[r2SCANh] MgB2C2 (No. 58): cell volume = 91.60 Å³, number of formula units Z = 2
[HSE06] Ru-Al compound Ru7Al2 (No. 164) (remark: doubtful): cell volume V (9 atoms) = 122.5 Å³
[PET-OMat-S (machine-learned potential)] VFe2Pb3 (Cmmm): volume of the unit cell = 248.3 Å³, number of atoms in the cell = 12
[r2SCAN+rVV10] Mo-Ru compound MoRu3 (No. 221): conventional cell volume (Z = 1) = 55.93 Å³
[r2SCAN] LiAc(CO3)2 (No. 15): cell volume = 480.4 Å³, number of atoms in the cell = 40
[r2SCAN+rVV10] titanium oxide TiO2 (No. 152): cell volume V = 148.9 Å³, number of atoms in the cell = 9, volume per atom = 16.55 Å³
[PBE+D3(BJ)] BiSbSeTe2 (Pm): cell volume = 306.5 Å³, number of formula units Z = 2
[PBEsol] Mg2CdZnSe4 (Cm): unit cell volume (16 atoms) = 410.4 Å³, volume per atom = 25.65 Å³
[r2SCAN] Cd6Ti6TeO20 (P1): conventional cell volume (Z = 1) = 393.0 Å³
[SevenNet-l3i5+D3(BJ) (machine-learned potential)] yttrium aluminum oxide YAlO3 (No. 74): unit cell volume = 204.7 Å³, number of formula units Z = 4
[CHGNet 0.3.0 (machine-learned potential)] rocksalt BN: cell volume V (Z = 4) = 44.62 Å³
[r2SCAN] W-Sn compound WSn2 (No. 180): volume of the unit cell (Z = 3) = 174.2 Å³
[PET-OMat-S (machine-learned potential)] strontium cadmium oxide Sr2Cd3O5 (No. 71): cell volume = 318.1 Å³, number of formula units Z = 2
[r2SCANh] CaZn15Si16As16P16 (No. 5): conventional cell volume (128 atoms) = 2606 Å³, volume per atom = 20.36 Å³
[r2SCAN] Zr3Ge3N8 (No. 5): unit cell volume = 357.8 Å³, number of formula units Z = 2, volume per atom = 12.78 Å³
[PET-MAD-S 1.6 (machine-learned potential)] PbLaS2F (No. 129): unit-cell volume (Z = 2) = 243.1 Å³